ZnSc3H4 (P4/mmm) (spin-orbit: if heavy) was studied in r²SCAN, where its electrical resistivity of a square nanowire 8 nm wide at 300 K (r2SCAN, with any SOC correction) equals 29.5 μΩ-cm.
YB2C2 (I4/mcm) (spin-orbit: if heavy) was studied in r²SCAN, where its electrical resistivity of a square nanowire 8 nm wide at 300 K (r2SCAN, with any SOC correction) equals 33.7 μΩ-cm.